{"formula": "Mn₉FeZnAl₄B₁₀", "sg": "No. 38", "xc": "DFT-r2SCAN", "formation energy [eV per atom]": -0.36}
{"formula": "MoOs3", "sg": "Pmmn", "xc": "MACE-MPA-0 (machine-learned potential)", "formation energy [eV per atom]": -0.06}
{"formula": "Ba₂PtCu", "sg": "No. 160", "xc": "DFT (LDA)", "formation energy [eV per atom]": -0.43}
{"formula": "Sc₆IrSb₂", "sg": "No. 189", "xc": "DFT-r2SCAN", "formation energy [eV per atom]": -0.88}
{"formula": "CaTi₂TeO₈", "sg": "No. 12", "xc": "DFT-r2SCAN", "formation energy [eV per atom]": -2.57}
{"formula": "ZrCrAs₂", "sg": "No. 164", "xc": "DFT-r2SCAN", "formation energy [eV per atom]": -0.85}
{"formula": "K2HgPu3O12", "sg": "C2/m", "xc": "DFT-r2SCAN", "formation energy [eV per atom]": -2.18}
{"formula": "Au₃ScO₆", "sg": "No. 2", "xc": "DFT-r2SCAN", "formation energy [eV per atom]": -1.09}
{"formula": "CaHfN₂", "sg": "No. 122", "xc": "DFT-r2SCAN", "formation energy [eV per atom]": -1.61}
{"formula": "C24H26N2O18", "sg": "P-1", "xc": "r2SCAN+rVV10", "formation energy [eV per atom]": -0.62}
{"formula": "Ag₃₇Pb₂", "sg": "No. 147", "xc": "DFT-r2SCAN", "formation energy [eV per atom]": 0.02}
{"formula": "Cs₂NaCoO₄", "sg": "No. 11", "xc": "r2SCAN+U", "formation energy [eV per atom]": -1.35}
{"formula": "Y₆Bi₂Sb₃Te", "sg": "No. 12", "xc": "r2SCAN+rVV10", "formation energy [eV per atom]": -1.37}
{"formula": "ZrTiN₂", "sg": "No. 166", "xc": "DFT-r2SCAN", "formation energy [eV per atom]": -1.89}
{"formula": "Li₃Pa₂PuSe₆", "sg": "No. 12", "xc": "DFT-r2SCAN", "formation energy [eV per atom]": -1.59}
{"formula": "La3Hg13", "sg": "Amm2", "xc": "DFT-PBEsol", "formation energy [eV per atom]": -0.38}